First-principles data

With HSE06, we obtain for the Cl_O defect in bixbyite dysprosium oxide (remark: further charges may be stable) a zero phonon line (hole capture at charge 0) of 4.79 eV, a relaxation energy (hole capture at charge 0) of 1.15 eV, a mean phonon energy (hole capture at charge 0) of 48 meV, a lower bound on the Huang Rhys factor (hole capture at charge 0) of 23.7, a classical barrier to nonradiative capture (hole capture at charge 0) of 2.89 eV and an emission peak if radiative (hole capture at charge 0) of 3.65 eV.

Calculations on CuLaTe (space group P-6m2, hexagonal) with AM05+SOC yield a formation energy of -0.79 eV/atom.

With r²SCAN, we obtain for Au4SbSn (space group C2/m, monoclinic) an interband ε2 (0.5 eV) of 99, an interband ε2 (0.75 eV) of 75, an interband ε2 (1 eV) of 42, an interband ε2 (1.25 eV) of 34, an interband ε2 (1.5 eV) of 31 and an interband ε2 (2 eV) of 18.

With r2SCAN+rVV10, we obtain for TaBS (space group P-3m1) an absorption of a small sphere in water (400 to 700 nm) of 12 μm²/μm³ and an absorption of a small sphere in water (700 to 1350 nm) of 6.4 μm²/μm³.

With r2SCAN with HSE06 band edges, we obtain for Al vacancy in Al2CS (space group I-42d) (in the growth that favours it most) (remark: further charges may be stable) a formation energy with Fermi level in mid gap of 4.96 eV.

With r²SCAN, we obtain for NiS6Ti3 (space group R-3, rhombohedral) a field gradient Vzz (Ni) of 0.34 ×10²¹ V/m², a field gradient's asymmetry (Ni) of 0.00, a quadrupole coupling size (Ni) of 1.32 MHz, a highest NQR line (Ni) of 0.659 MHz, a field gradient Vzz (S) of 3.88 ×10²¹ V/m² and a field gradient's asymmetry (S) of 0.22.

Calculations on CaP2Zn2 (space group P-3m1, trigonal) with HSE06 + spin-orbit coupling yield a undoped Seebeck coefficient (a, 900 K) of -286 μV/K and a undoped Seebeck coefficient (c, 900 K) of 552 μV/K.

Calculations on the AlC2Mn4Sn(11-20) surface (space group P-6m2, hexagonal) (thickness t = 5.9 Å) with HISS (remark: not the ground state; doubtful) yield a work function of 4.27 eV.

Calculations on Si on B's site in Mg8B5N10I (space group Imma) (site 8h at 0 0.04 0.65) with r2SCAN with HSE06 band edges yield a zero phonon line (hole capture at charge 0) of 2.26 eV, a relaxation energy (hole capture at charge 0) of 1.36 eV, a mean phonon energy (hole capture at charge 0) of 48 meV, a classical barrier to nonradiative capture (hole capture at charge 0) of 0.15 eV, an emission peak if radiative (hole capture at charge 0) of 0.90 eV and an emission width at 300 K (hole capture at charge 0) of 0.71 eV.

Calculations on the O6RuSr4(11-20) surface (space group R-3c, rhombohedral) (top layer 2 Sr, then 2 O) with r²SCAN yield a moment within spheres of topmost atoms (Ru) of 1.06 μB.

With r²SCAN, we obtain for Al4Cu2LaSi (space group P4/nmm, tetragonal) a field gradient Vzz (La) of 9.53 ×10²¹ V/m², a field gradient's asymmetry (La) of 0.00, a quadrupole coupling size (La) of 47.5 MHz, a highest NQR line (La) of 10.2 MHz, a field gradient Vzz (Al) of 1.71 ×10²¹ V/m² and a field gradient's asymmetry (Al) of 0.76.

Calculations on the Br4CdCuF24Nb4(0 1 1) surface (space group P-1, triclinic) with r2SCAN+rVV10 yield a surface energy of 0.18 J/m2.

Calculations on a self-trapped hole in CuCdGaS3 (space group Cm) with r²SCAN (remark: no self-trapped carrier was found) yield a trapping energy of 0.00 eV.

Calculations on NiPt2Y3 (space group P21/m, monoclinic) with r²SCAN yield a states at the Fermi level per eV per atom of its element (Y 4d) of 0.77, a states at the Fermi level per eV per atom of its element (Ni 3d) of 0.29 and a states at the Fermi level per eV per atom of its element (Pt 5d) of 0.13.

With r²SCAN, we obtain for Ag5AuF6 (space group C2/m) (remark: has imaginary modes) a most imaginary phonon frequency of -52 cm-1, a highest phonon frequency of 507 cm-1 and a highest longitudinal phonon frequency at gamma of 507 cm-1.

Calculations on the N_O defect in Bi14O36Se5 (space group C2, monoclinic) (4c lattice site at (0.19, 0.76, 0.95) in reduced coordinates) with r2SCAN with HSE06 band edges yield a zero phonon line (electron capture at charge 0) of 2.62 eV, a relaxation energy (electron capture at charge 0) of 0.75 eV, a mean phonon energy (electron capture at charge 0) of 59 meV, a lower bound on the Huang Rhys factor (electron capture at charge 0) of 12.7, a classical barrier to nonradiative capture (electron capture at charge 0) of 1.17 eV and an emission peak if radiative (electron capture at charge 0) of 1.87 eV.